Calculated properties

With r²SCAN, we obtain for Sn2MnHf (Cmmm) a volume of 20.3 Å³ per atom.